r2SCAN with HSE06 band edges gives V_{O} in δ′-SrSiO₃ (4e site at (0.4, 0.63, 0.55), most favorable growth conditions for the defect) (remark: further charges may be stable) a formation energy with Fermi level at valence band top (charge +2) of -5.97 eV, a formation energy with Fermi level at valence band top (charge +1) of -2.00 eV and a formation energy with Fermi level at valence band top (charge 0) of 1.13 eV.

r2SCAN+rVV10 predicts that SrP2S6 in C2/c has a mean on site force constant (Sr) of 53 N/m, a mean on site force constant (P) of 363 N/m and a mean on site force constant (S) of 153 N/m.

r2SCAN predicts that BaAu₃In₃ in Pmmn, no. 59 has a plasma frequency of 4.34 eV, a rms Fermi velocity of 6.81 ×10⁵ m/s, a resistivity times mean free path of 19.2 ×10⁻¹⁶ Ω m², a lowest plasma frequency of 3.77 eV, a highest plasma frequency of 4.97 eV and a resistivity times mean free path along best axis of 14.4 ×10⁻¹⁶ Ω m².

r2SCAN gives SrAu₆InSb₂ in Cmcm, no. 63 a volume of 23.6 Å³/atom.

r2SCAN+U predicts that CrTi(PO₄)₃ in P1, no. 1 has a mean Bader basin volume (Cr) of 6.4 Å³, a mean Bader basin volume (Ti) of 6.6 Å³, a mean Bader basin volume (P) of 2.8 Å³ and a mean Bader basin volume (O) of 15.6 Å³.

r2SCAN+rVV10 gives Fd-3m Bi2Ru2O7(111) on Pbcn W2C(101) a work of separation of 3.49 J/m², a shortest distance across of 1.90 Å and a contact potential of 0.292 eV.

PBEsol gives HfNi₂P₂ in P-3m1, no. 164 an elastic constant C44 of 73.77 GPa, a Drude plasma energy (mean over directions) of 5.347 eV, a Drude plasma energy (in the basal plane) of 5.192 eV, a Drude plasma energy (along c) of 5.644 eV, a resistivity times mean free path, ρλ (mean over directions) of 8.131 10⁻¹⁶ Ω m² and a resistivity times mean free path, ρλ (in the basal plane) of 8.559 10⁻¹⁶ Ω m².

r2SCAN+U gives Zn₅Be₄Fe₃Si₆O₂₄ in P1, no. 1 a formation energy of -2.54 eV/atom.

LDA predicts that a (001) film of ScNiAl₂ (with a thickness of about 13 Å) has a computed band gap of 0.00 eV.

r2SCAN+rVV10 predicts that CuZnTe₂ in R3m, no. 160 has an electrons per atom (filled shells, Cu 3d) of 9.7, a band centre from the Fermi level (filled shells, Cu 3d) of -2.50 eV, an electrons per atom (filled shells, Zn 3d) of 10, a band centre from the Fermi level (filled shells, Zn 3d) of -6.87 eV, an electrons per atom (filled shells, Te 5s) of 1.9 and a band centre from the Fermi level (filled shells, Te 5s) of -11.18 eV.

r2SCAN predicts that Na2MnZr2S6 in C2/m has an energy above hull of 1 meV/atom, a cohesive energy of 4.76 eV/atom and a density of 3.28 g/cm³.

r2SCAN with HSE06 band edges gives a Tm dopant on a Cu site in Cu2Ga2TeS3 in C2, monoclinic (remark: further charges may be stable) a zero phonon line (hole capture at charge +1) of 1.04 eV, a relaxation energy (hole capture at charge +1) of 0.56 eV, a mean phonon energy (hole capture at charge +1) of 19 meV, a lower bound on the Huang Rhys factor (hole capture at charge +1) of 29.8, a classical barrier to nonradiative capture (hole capture at charge +1) of 0.10 eV and an emission peak if radiative (hole capture at charge +1) of 0.48 eV.

r2SCAN+rVV10 gives CaIn2I4 in C2/m an electron mass (at 17° from a) of 0.88 m_e, an electron mass (along b) of 0.97 m_e and an electron mass (at 17° from the normal to the ab plane) of 1.5 m_e.

r2SCAN+rVV10 shifted to the HSE06 gap gives Cs₂NaTl₃Br₆ in C2/m, no. 12 an onset of direct absorption at 1 per μm of 4.22 eV, a computed onset above band gap of 0.32 eV, an onset of direct absorption at 10 per μm of 4.84 eV, a direct absorption at 589 nm of 0.00 per μm and an efficiency of an ideal solar cell 0.5 μm thick by direct absorption of 0.0 %.

HISS predicts that Ti₂Ru in Cmcm, no. 63 has a density of states within about 0.2 eV of the Fermi level of 0.516 states/eV per atom.

r2SCAN gives Sc₂MgCo₉ in R-3m, no. 166 a states at the Fermi level per eV per atom of its element (Sc 3d) of 0.45 and a states at the Fermi level per eV per atom of its element (Co 3d) of 0.80.